Computed values

Q: What does SevenNet-l3i5+D3(BJ) (machine-learned potential) give for RhLiRb2Br6 (space group P-3m1)?
A: The formation energy is -1.43 eV per atom.

Q: What does r2SCAN+rVV10 give for AgAuF4 (space group C2/c)?
A: The electron mass within layers is 10 m_e, the electron density of states mass is 24 m_e, the effective density of conduction states at 300 K is 2.9e+21 per cm³, the distance to the next conduction band is 0.00 eV, the hole mass is 3.1 m_e and the hole mass within layers is 2.1 m_e.